formula	space group	case	theory	remark	result
Rb3PdH5 (rubidium palladium hydride)	#127	point defect H(i)	r2SCAN with HSE06 band edges	-	unpaired electrons (charge +1) 0.00; unpaired electrons (charge 0) 1; unpaired electrons (charge -1) 0.00
Mg5(BO3)3F	Pnma	S on F's site	r2SCAN with HSE06 band edges	further charges may be stable	unpaired electrons (charge +3) 0.00; unpaired electrons (charge +2) 1; unpaired electrons (charge +1) 0.00; unpaired electrons (charge 0) 1; unpaired electrons (charge -1) 0.00
Sr2TbAlSe5 (strontium terbium aluminum selenide)	#36	point defect Co(Al)	r2SCAN+rVV10 with HSE06 band edges	-	unpaired electrons (charge 0) 4; unpaired electrons (charge -1) 3; unpaired electrons (charge -2) 2
Sr3AlSb3 (strontium aluminum antimonide)	#64	point defect La(Sr), site 16g at 0.18 0.2 0.87	r2SCAN+rVV10 with HSE06 band edges	further charges may be stable	unpaired electrons (charge +1) 0.00; unpaired electrons (charge 0) 1
Sr2CuO2Br	#166	point defect Ce(Sr)	r2SCAN with HSE06 band edges	-	unpaired electrons (charge +2) 0.00; unpaired electrons (charge +1) 1; unpaired electrons (charge 0) 2
Ba5Pt2O9 (barium platinum oxide)	#150	point defect H(i)	r2SCAN with HSE06 band edges	-	unpaired electrons (charge +1) 0.00; unpaired electrons (charge 0) 1; unpaired electrons (charge -1) 0.00
Ca2Mg2GeSi	P4mm	N on Ge's site	r2SCAN with HSE06 band edges	-	unpaired electrons (charge +1) 0.00; unpaired electrons (charge 0) 1
DyBi2O4I	#123	point defect N(O)	r2SCAN with HSE06 band edges	-	unpaired electrons (charge +3) 2; unpaired electrons (charge +2) 1; unpaired electrons (charge +1) 0.00; unpaired electrons (charge 0) 1; unpaired electrons (charge -1) 0.00
ordered Cd0.8Zn0.2Se	#160	point defect Se(Cd), site 3a at 0 0 0.4	r2SCAN+rVV10 with HSE06 band edges	-	unpaired electrons (charge +2) 0.00; unpaired electrons (charge +1) 1; unpaired electrons (charge 0) 0.00; unpaired electrons (charge -1) 1; unpaired electrons (charge -2) 0.00
La2O2Se	#164	point defect V(Se)	r2SCAN with HSE06 band edges	-	unpaired electrons (charge +2) 0.00; unpaired electrons (charge +1) 1; unpaired electrons (charge 0) 0.00
SrMgP3O2N5	#14	point defect V(Sr)	r2SCAN with HSE06 band edges	-	unpaired electrons (charge -1) 1; unpaired electrons (charge -2) 0.00
Ba4Ti3O10 (barium titanium oxide)	#42	point defect Nb(Ti), site 4a at 0 0 0.49	r2SCAN with HSE06 band edges	further charges may be stable	unpaired electrons (charge +1) 0.00; unpaired electrons (charge 0) 1
BaMgBiF (barium magnesium bismuth fluoride)	#129	point defect V(F)	r2SCAN+rVV10 with HSE06 band edges	-	unpaired electrons (charge +1) 0.00; unpaired electrons (charge 0) 1
BaB2Se6	#64	point defect P(Se), site 16g at 0.21 0.19 0.59	r2SCAN with HSE06 band edges	-	unpaired electrons (charge +1) 0.00; unpaired electrons (charge 0) 1; unpaired electrons (charge -1) 0.00
ordered Sc0.5Al0.5N	#26	point defect V(N), site 2a at 0 0.18 0.56	r2SCAN with HSE06 band edges	-	unpaired electrons (charge +3) 0.00; unpaired electrons (charge +2) 1; unpaired electrons (charge +1) 0.00; unpaired electrons (charge 0) 1; unpaired electrons (charge -1) 0.00; unpaired electrons (charge -2) 1
Cu4Zr7S16 (copper zirconium sulfide)	#160	point defect Nb(Zr), site 9b at 0.16 0.84 0.39	r2SCAN with HSE06 band edges	-	unpaired electrons (charge +1) 0.00; unpaired electrons (charge 0) 1